Simulation summary

UNCl (uranium nitride chloride) (P4/nmm, tetragonal) by r²SCAN → largest spin moment on one atom 1.979 μB
H4MnNBr3 (P63), on the lattice of H4FeNBr3 by r²SCAN → largest spin moment on one atom 4.487 μB
(110)-oriented CrRh2Te4 surface (C2/m, monoclinic), 3.8-Å-thick slab by HSE → largest spin moment on one atom 3.636 μB
SrMn2Sb2 (P-3m1, trigonal), +2% (0001) biaxial strain, out-of-plane dimension fixed by HISS (remark: not the ground state; doubtful: it relaxed to a cell whose proportions differ from the given one's by over 8%) → largest spin moment on one atom 4.772 μB, energy relative to the unstrained cell 8.316 meV/atom, mean in-plane stress, positive in tension 2.120 GPa
MnF2Cl2 (P2/c, monoclinic), at p = 4.5 GPa by rVV10 (remark: doubtful: differences from other cells or methods may come from unequal k-meshes, smearings or other settings) → largest spin moment on one atom 2.410 μB
Dy2VAsO8 (I-4m2, tetragonal), 1/1 SL by HSEsol → largest spin moment on one atom 4.944 μB
(110)-oriented GdCuS2 surface (P2_1/c, monoclinic), 9.3-Å-thick slab by GGA-PBEsol → largest spin moment on one atom 6.914 μB
KCrSeTe (R3m, rhombohedral) by TM → largest spin moment on one atom 3.108 μB
HfVSi2O7 (C2), at 1.5 GPa by LDA+U → largest spin moment on one atom 2.716 μB
CuTa2O6 (P42/mnm) by TPSSh → largest spin moment on one atom 0.716 μB
KRuF2Cl2 (P4/mmm) by HSE → largest spin moment on one atom 0.904 μB
SrTa2V2O11 (Cm, monoclinic), Re atom occupying a Ta lattice site (site 2 of 2), 1 of 4 replaced by r²SCAN (remark: doubtful) → largest spin moment on one atom 0.887 μB
MnC18N5H16O4 (P-1, triclinic) by RS-DDH → largest spin moment on one atom 3.441 μB
MnS2 (manganese disulfide) (P6_3mc, hexagonal), -2.4% equibiaxial strain in (0001) by r2SCAN+rVV10 → largest spin moment on one atom 3.078 μB, mean in-plane stress, positive in tension -4.147 GPa; vs experiment: unstrained MnS2 (pyrite, Pa-3): ordered moment 5 μB (for Mn)
magnesium metasilicate post-perovskite, Nb atom occupying a Si lattice site, 1 of 12 replaced by r²SCAN (remark: doubtful: two programs disagree under PBEsol) → largest spin moment on one atom 0.506 μB
FeWO4Cl (Pmmn, orthorhombic), 90° spin spiral by LDA → largest spin moment on one atom 3.857 μB, energy relative to the parallel start -30.10 meV per Fe atom
CrMnSb2O8 (Cmmm, orthorhombic) by HSEsol → largest spin moment on one atom 3.763 μB
KLiMnO2 (C2/m, monoclinic), in the ferromagnetic phase by GGA-PBEsol → largest spin moment on one atom 3.923 μB
NaMnAsO4 (I-4, tetragonal), parallel spin alignment by PBEsol+SOC → largest spin moment on one atom 4.324 μB, largest orbital moment on one atom, in size 0.001 μB
Y2Fe2O5 (P4_2/m, tetragonal) by HSE → largest spin moment on one atom 1.942 μB
HfV2O6 (C2/m, monoclinic) by GGA-PBEsol → largest spin moment on one atom 0.760 μB
BaReF6 (R-3) by DD-RSH-CAM → largest spin moment on one atom 1.925 μB
Fe4MnCoPt4Ni2 (P4mm, tetragonal), 2/2 SL by HSE → largest spin moment on one atom 4.054 μB
CsNiO2 (Cmcm, orthorhombic), spins antiparallel between neighbouring (110) planes by r²SCAN → largest spin moment on one atom 0.632 μB, energy relative to the ferromagnetic start -0.83 meV per Ni atom
NaLi2MoF6 (R-3), +3% uniaxial strain along [0001] by mBJ → largest spin moment on one atom 2.743 μB
K2MnCl6 (Fm-3m) by r2SCAN+rVV10 → largest spin moment on one atom 3.002 μB
V2SiO5 (I41/amd), -1.5% uniaxial strain along [001] by r²SCAN → largest spin moment on one atom 1.674 μB, energy relative to the unstrained cell 1.488 meV/atom, uniaxial stress, positive in tension -2.821 GPa
K2NaUF6 (Fm-3m, cubic) by PBEsol+U → largest spin moment on one atom 2.276 μB
La2NiVO6 (R-3), at 4.5 GPa by HSE → largest spin moment on one atom 1.691 μB
(11-20)-oriented TlMnSbI6 surface (P312, trigonal), 15.0-Å-thick slab by r2SCAN+rVV10 → largest spin moment on one atom 4.619 μB
SrMn2H6 (P6/mmm, hexagonal) by r²SCAN (remark: doubtful) → largest spin moment on one atom 3.125 μB
(11-20)-oriented BaMoF6 surface (R-3m, rhombohedral), 7.5-Å-thick slab by BEEF-vdW → largest spin moment on one atom 1.700 μB